Y3PdAl3Si2 [P-62m] / optB88-vdW / conventional cell volume (Z = 1) 175.8 Å³
WAu5 [R32] / EAM (force field) / conventional cell volume (hexagonal axes, 18 atoms) 311.8 Å³ / volume per atom 17.32 Å³
rhombohedral Al2 As1 Ga1 In3 P3 Sb2 [R3] / PET-OMat-S (machine-learned potential) / cell volume (hexagonal axes) 972.0 Å³ / number of formula units Z 3
hexagonal Al3 Hf3 Pt1 Rh2 [P-62m] / GGA-PBEsol / volume of the unit cell (9 atoms) 151.8 Å³
rhombohedral Cd1 Te7 Zn6 [R3m] / GGA-PBEsol / unit-cell volume (hexagonal axes, 42 atoms) 1210 Å³ / volume per atom 28.80 Å³
monoclinic Ge16 In16 Pd1 Te47 [Cm] / r2SCAN+rVV10 / volume of the conventional unit cell 5064 Å³ / number of formula units Z 2
cubic H6 Ir1 Li3 [Im-3m] / r²SCAN / cell volume V (80 atoms) 1094 Å³ / volume per atom 13.68 Å³
Hg4S2SeTe [I-42m] / HSE / unit cell volume 466.4 Å³ / number of formula units Z 2 / volume per atom 29.15 Å³
tetragonal Sb1 Sc2 Te1 [P4/mmm] / r²SCAN / cell volume V 101.6 Å³ / number of atoms in the cell 4 / volume per atom 25.40 Å³
orthorhombic Be2 Mg1 Rb2 S4 [C222] / GGA-PBE / unit-cell volume 412.4 Å³ / number of atoms in the cell 18
tetragonal Ir1 Pt3 Si4 Zr2 [P-4m2] / r²SCAN / unit cell volume (Z = 1) 160.0 Å³
IrCo2NiSi4 [Pm] / GGA-PBEsol / volume of the unit cell (Z = 1) 96.84 Å³ / volume per atom 12.10 Å³
Ca3Ga3SnGe2H3 [R3] / DFT-LDA / unit cell volume (hexagonal axes) 618.4 Å³ / number of atoms in the cell 36
orthorhombic C13H12S2 [P2_12_12] / r2SCAN+rVV10 / unit cell volume (Z = 2) 533.0 Å³ / volume per atom 9.870 Å³
tetragonal Mo3 V5 [P4/mmm] / PET-OMAD-S (machine-learned potential) / cell volume 110.0 Å³ / number of formula units Z 1
monoclinic As1 Au1 O4 [C2/c] / SevenNet-0 (machine-learned potential) / volume of the unit cell 396.1 Å³ / number of formula units Z 4
orthorhombic Mg2 Mn1 Se3 [Imm2] / r²SCAN (remark: not the ground state) / unit cell volume (12 atoms) 311.5 Å³
trigonal Se5 Sn1 Zn3 [P3m1] / r2SCAN+rVV10 / unit cell volume (72 atoms) 1705 Å³
orthorhombic Ag14 Co1 Ir1 [Cmmm] / GGA-PBEsol / volume of the unit cell (32 atoms) 515.9 Å³ / volume per atom 16.12 Å³
monoclinic Cd1 Cl2 H6 N2 [C2/m] / r2SCAN+rVV10 / unit cell volume (22 atoms) 260.5 Å³
cubic La2 O6 Ru1 Sb1 [Fm-3m] / SevenNet-0 (machine-learned potential) / unit-cell volume 562.7 Å³ / number of formula units Z 4
orthorhombic Cu2 La2 O5 [Pbam] / r2SCAN+D3(BJ) / cell volume V 219.4 Å³ / number of formula units Z 2
orthorhombic ordered Ga0.75Al0.25N [Cmc2_1] / r2SCAN+rVV10 / conventional cell volume (32 atoms) 354.2 Å³
orthorhombic B2 Fe1 Mn1 [Amm2] / HSE / cell volume (8 atoms) 68.22 Å³
PdI2Br [Pmmn] / r2SCAN+rVV10 / cell volume 236.6 Å³ / number of atoms in the cell 8 / volume per atom 29.57 Å³
trigonal C1 Ge5 [P3m1] / GGA-PBEsol / cell volume V 115.4 Å³ / number of atoms in the cell 6
TiPd3 [I4/mmm] / HISS / cell volume V 117.6 Å³ / number of atoms in the cell 8
triclinic Ba5 Bi6 O18 [P1] / r²SCAN / cell volume V (Z = 1) 460.5 Å³ / volume per atom 15.88 Å³
B4NP2As [P3m1] / PET-MAD-S 1.6 (machine-learned potential) / cell volume V 86.25 Å³ / number of formula units Z 1 / volume per atom 10.78 Å³
Cu2ZnGeO4 [P2/m] / r²SCAN / unit cell volume 88.08 Å³ / number of formula units Z 1 / volume per atom 11.01 Å³
tetragonal Mg1 S1 Se2 Zn2 [I-4m2] / SevenNet-0 (machine-learned potential) / volume of the conventional unit cell 282.4 Å³ / number of formula units Z 2
monoclinic Fe1 Se2 Tl1 [C2/m] / GGA-PBEsol (remark: not the ground state; doubtful) / cell volume V 366.5 Å³ / number of formula units Z 4